First-principles data

[r2SCAN] Ho5YN6 [#12] (remark: 4f levels left out): convex hull distance ΔE_hull = 2 meV/atom, mass density = 9.63 g/cm^3
[r2SCAN+rVV10] C2H12Cl4N6Zn [P-1]: convex hull distance ΔE_hull = 23 meV/atom, cohesive energy per atom = 3.77 eV/atom, mass density = 1.87 g/cm^3
[r2SCAN+rVV10] CsNaB2Br8 [#147]: convex hull distance ΔE_hull = 5 meV/atom, cohesive energy per atom = 3.24 eV/atom, mass density = 3.92 g/cm^3
[r2SCAN+rVV10] CsNpTe2 [#166]: convex hull distance ΔE_hull = 0.0 meV/atom, cohesive energy per atom = 4.12 eV/atom, mass density = 6.32 g/cm^3, ΔEf with SOC = -1.388 eV/atom